DFT results

Calculations on GaN covered by a-Sc0.7Si0.3O1.65 with r2SCAN (remark: a learned potential made the glass) yield a dielectric film density of 3.08 g cm⁻³ and an insulator ε_∞ of 3.31.